First-principles data

tetragonal Ca$_2$SeS [P-4m2] by r2SCAN+rVV10 -> magnetic moment 0.00 μB/formula unit
D022 VAl$_3$ by AM05 -> net moment 0.00 μB per formula unit
monoclinic TlTi$_4$V$_2$O$_4$N$_4$ [P2$_1$] by DFT (r2SCAN) -> total magnetic moment 0.00 μB/formula unit
trigonal Mg$_2$Sc$_3$SbO$_9$ [P3c1] by DFT (r2SCAN) -> net moment 0.00 μB per formula unit